Computed values

At the r²SCAN level, AlMo5V6 (Immm) shows an energy above the ground-state hull of 14 meV atom⁻¹, a cohesive energy of 5.15 eV atom⁻¹, a D(EF) of 0.69 per eV per atom, a band value of the electronic specific heat coefficient of 19.7 mJ/(mol K²) and a ρ_calc of 7.87 g/cm^3.
At the r²SCAN level, SrMg3Au3 (P63/m) shows an energy above the ground-state hull of 80 meV atom⁻¹, a cohesive energy of 3.03 eV atom⁻¹, a D(EF) of 0.28 per eV per atom, a band value of the electronic specific heat coefficient of 4.69 mJ/(mol K²), a ρ_calc of 7.72 g/cm^3 and a ΔEf with SOC of -0.577 eV atom⁻¹.
At the r²SCAN level, V5RhGa2 (P-4m2) shows an energy above the ground-state hull of 0.0 meV atom⁻¹, a cohesive energy of 4.71 eV atom⁻¹, a D(EF) of 0.39 per eV per atom, a band value of the electronic specific heat coefficient of 7.36 mJ/(mol K²) and a ρ_calc of 7.74 g/cm^3.
At the r²SCAN level, BiPd4 (Imma) shows an energy above the ground-state hull of 84 meV atom⁻¹, a cohesive energy of 3.87 eV atom⁻¹, a D(EF) of 0.82 per eV per atom, a band value of the electronic specific heat coefficient of 9.65 mJ/(mol K²), a ρ_calc of 12.38 g/cm^3 and a ΔEf with SOC of -0.082 eV atom⁻¹.
At the r²SCAN level, Ta8NiSe8 (Pnma) shows an energy above the ground-state hull of 0.0 meV atom⁻¹, a cohesive energy of 5.96 eV atom⁻¹, a D(EF) of 0.47 per eV per atom, a band value of the electronic specific heat coefficient of 18.7 mJ/(mol K²), a ρ_calc of 10.6 g/cm^3 and a ΔEf with SOC of -0.750 eV atom⁻¹.
According to r²SCAN, CuIr2B2 (I4/mmm) has an energy above the ground-state hull of 33 meV atom⁻¹, a cohesive energy of 6.30 eV atom⁻¹, a D(EF) of 0.30 per eV per atom, a band value of the electronic specific heat coefficient of 3.50 mJ/(mol K²), a ρ_calc of 14.41 g/cm^3 and a ΔEf with SOC of -0.190 eV atom⁻¹.
At the r²SCAN level, BiAu8Ca3 (R3m) shows an energy above the ground-state hull of 70 meV atom⁻¹, a cohesive energy of 3.55 eV atom⁻¹, a D(EF) of 0.34 per eV per atom, a band value of the electronic specific heat coefficient of 9.7 mJ/(mol K²), a ρ_calc of 12.37 g/cm^3 and a ΔEf with SOC of -0.570 eV atom⁻¹.
At the r²SCAN level, Pu3Cs2O6 (C2/m) shows an energy above the ground-state hull of 35 meV atom⁻¹, a cohesive energy of 5.45 eV atom⁻¹, a D(EF) of 0.39 per eV per atom, a band value of the electronic specific heat coefficient of 10.0 mJ/(mol K²), a ρ_calc of 7.81 g/cm^3 and a ΔEf with SOC of -2.895 eV atom⁻¹.
According to r²SCAN, SnCuPdTi (F-43m) has an energy above the ground-state hull of 116 meV atom⁻¹, a cohesive energy of 4.35 eV atom⁻¹, a D(EF) of 0.48 per eV per atom, a band value of the electronic specific heat coefficient of 4.56 mJ/(mol K²), a ρ_calc of 8.81 g/cm^3 and a ΔEf with SOC of -0.358 eV atom⁻¹.
At the r²SCAN level, Pd2RhGe (Fmmm) shows an energy above the ground-state hull of 71 meV atom⁻¹, a cohesive energy of 4.72 eV atom⁻¹, a D(EF) of 0.60 per eV per atom, a band value of the electronic specific heat coefficient of 5.64 mJ/(mol K²) and a ρ_calc of 11.06 g/cm^3.
According to r²SCAN, CrWV2 (F-43m) has an energy above the ground-state hull of 58 meV atom⁻¹, a cohesive energy of 5.19 eV atom⁻¹, a D(EF) of 0.97 per eV per atom, a band value of the electronic specific heat coefficient of 9.20 mJ/(mol K²), a ρ_calc of 10.5 g/cm^3 and a ΔEf with SOC of 0.020 eV atom⁻¹.
At the r²SCAN level, In3Rh7 (C2/m) shows an energy above the ground-state hull of 92 meV atom⁻¹, a cohesive energy of 4.75 eV atom⁻¹, a D(EF) of 0.98 per eV per atom, a band value of the electronic specific heat coefficient of 23.2 mJ/(mol K²) and a ρ_calc of 11.46 g/cm^3.
At the r²SCAN level, ZrTiGe (I4/mmm) shows an energy above the ground-state hull of 6 meV atom⁻¹, a cohesive energy of 5.58 eV atom⁻¹, a D(EF) of 0.45 per eV per atom, a band value of the electronic specific heat coefficient of 3.18 mJ/(mol K²) and a ρ_calc of 6.41 g/cm^3.
At the r²SCAN level, SrZn2SnGe (I4mm) shows an energy above the ground-state hull of 33 meV atom⁻¹, a cohesive energy of 2.75 eV atom⁻¹, a D(EF) of 0.21 per eV per atom, a band value of the electronic specific heat coefficient of 2.45 mJ/(mol K²), a ρ_calc of 6.05 g/cm^3 and a ΔEf with SOC of -0.378 eV atom⁻¹.
At the r²SCAN level, Li3Si9B36C (R3m) shows an energy above the ground-state hull of 24 meV atom⁻¹, a cohesive energy of 5.78 eV atom⁻¹, a D(EF) of 0.27 per eV per atom, a band value of the electronic specific heat coefficient of 31.4 mJ/(mol K²) and a ρ_calc of 2.33 g/cm^3.
At the r2SCAN+rVV10 level, MnGeSe3 (R-3) shows an energy above the ground-state hull of 50 meV atom⁻¹, a cohesive energy of 3.63 eV atom⁻¹, a D(EF) of 0.41 per eV per atom, a band value of the electronic specific heat coefficient of 4.75 mJ/(mol K²) and a ρ_calc of 5.32 g/cm^3.
According to r²SCAN, Zr3Ni12In (P4/mmm) has an energy above the ground-state hull of 39 meV atom⁻¹, a cohesive energy of 5.04 eV atom⁻¹, a D(EF) of 0.34 per eV per atom, a band value of the electronic specific heat coefficient of 13.0 mJ/(mol K²) and a ρ_calc of 8.90 g/cm^3.
According to r²SCAN, Sc3Fe2Si4 (C2/m) has an energy above the ground-state hull of 50 meV atom⁻¹, a cohesive energy of 5.11 eV atom⁻¹, a D(EF) of 0.41 per eV per atom, a band value of the electronic specific heat coefficient of 8.73 mJ/(mol K²) and a ρ_calc of 4.21 g/cm^3.
At the r²SCAN level, Ru3V2Mg (P4/mmm) shows an energy above the ground-state hull of 0.0 meV atom⁻¹, a cohesive energy of 5.35 eV atom⁻¹, a D(EF) of 0.44 per eV per atom, a band value of the electronic specific heat coefficient of 6.18 mJ/(mol K²) and a ρ_calc of 8.55 g/cm^3.
At the r²SCAN level, SnZn3Ti4 (Pmma) shows an energy above the ground-state hull of 52 meV atom⁻¹, a cohesive energy of 3.58 eV atom⁻¹, a D(EF) of 0.46 per eV per atom, a band value of the electronic specific heat coefficient of 8.72 mJ/(mol K²), a ρ_calc of 6.43 g/cm^3 and a ΔEf with SOC of -0.275 eV atom⁻¹.
At the r²SCAN level, Ir12Ru3Co (P4/mmm) shows an energy above the ground-state hull of 10 meV atom⁻¹, a cohesive energy of 6.85 eV atom⁻¹, a D(EF) of 0.80 per eV per atom, a band value of the electronic specific heat coefficient of 30.2 mJ/(mol K²), a ρ_calc of 19.92 g/cm^3 and a ΔEf with SOC of -0.035 eV atom⁻¹.
According to r²SCAN, Cu5Mg4Sc (P4/mmm) has an energy above the ground-state hull of 65 meV atom⁻¹, a cohesive energy of 3.13 eV atom⁻¹, a D(EF) of 0.37 per eV per atom, a band value of the electronic specific heat coefficient of 8.8 mJ/(mol K²) and a ρ_calc of 4.89 g/cm^3.
According to r²SCAN, cubic Laves phase erbium dialuminide (ErAl2) has an energy above the ground-state hull of 0.0 meV atom⁻¹, a D(EF) of 0.63 per eV per atom, a band value of the electronic specific heat coefficient of 4.47 mJ/(mol K²) and a ρ_calc of 6.24 g/cm^3. In experiments on ErAl2 (Fd-3m), the density is 6.203 g/cm³ (X-ray density).
According to r²SCAN, Ta3CSb (Cmcm) has an energy above the ground-state hull of 192 meV atom⁻¹, a cohesive energy of 7.11 eV atom⁻¹, a D(EF) of 0.42 per eV per atom, a band value of the electronic specific heat coefficient of 4.95 mJ/(mol K²), a ρ_calc of 13.87 g/cm^3 and a ΔEf with SOC of -0.311 eV atom⁻¹.
According to r²SCAN, Al2CuRu (P4/mmm) has an energy above the ground-state hull of 21 meV atom⁻¹, a cohesive energy of 4.91 eV atom⁻¹, a D(EF) of 0.30 per eV per atom, a band value of the electronic specific heat coefficient of 2.84 mJ/(mol K²) and a ρ_calc of 6.92 g/cm^3.
According to r²SCAN, Sr12Ag6In (Im-3) has an energy above the ground-state hull of 39 meV atom⁻¹, a cohesive energy of 2.39 eV atom⁻¹, a D(EF) of 0.77 per eV per atom, a band value of the electronic specific heat coefficient of 34.6 mJ/(mol K²) and a ρ_calc of 4.24 g/cm^3.
According to r2SCAN+rVV10, La4PTe3 (Cmmm) has an energy above the ground-state hull of 6 meV atom⁻¹, a cohesive energy of 5.37 eV atom⁻¹, a D(EF) of 0.48 per eV per atom, a band value of the electronic specific heat coefficient of 9.04 mJ/(mol K²), a ρ_calc of 6.24 g/cm^3 and a ΔEf with SOC of -1.871 eV atom⁻¹.
According to r²SCAN, VAuS2 (R-3m) has an energy above the ground-state hull of 19 meV atom⁻¹, a cohesive energy of 4.32 eV atom⁻¹, a D(EF) of 0.15 per eV per atom, a band value of the electronic specific heat coefficient of 1.44 mJ/(mol K²), a ρ_calc of 6.84 g/cm^3 and a ΔEf with SOC of -0.807 eV atom⁻¹.
At the r²SCAN level, Pd2TbGe2 (I4/mmm) shows an energy above the ground-state hull of 0.0 meV atom⁻¹, a D(EF) of 0.46 per eV per atom, a band value of the electronic specific heat coefficient of 5.40 mJ/(mol K²) and a ρ_calc of 9.44 g/cm^3.
According to r²SCAN, Al3CuRhNiZr3 (P-6) has an energy above the ground-state hull of 2 meV atom⁻¹, a cohesive energy of 5.35 eV atom⁻¹, a D(EF) of 0.31 per eV per atom, a band value of the electronic specific heat coefficient of 6.66 mJ/(mol K²) and a ρ_calc of 6.47 g/cm^3.
According to r2SCAN+rVV10, PdSiTe4 (Cmc21) has an energy above the ground-state hull of 84 meV atom⁻¹, a cohesive energy of 3.35 eV atom⁻¹, a D(EF) of 0.29 per eV per atom, a band value of the electronic specific heat coefficient of 4.14 mJ/(mol K²), a ρ_calc of 6.35 g/cm^3 and a ΔEf with SOC of -0.127 eV atom⁻¹.
At the r2SCAN+rVV10 level, ScMnBa2Te5 (Cmc2_1) shows an energy above the ground-state hull of 48 meV atom⁻¹, a cohesive energy of 4.18 eV atom⁻¹, a D(EF) of 0.27 per eV per atom, a band value of the electronic specific heat coefficient of 5.67 mJ/(mol K²), a ρ_calc of 5.51 g/cm^3 and a ΔEf with SOC of -1.441 eV atom⁻¹.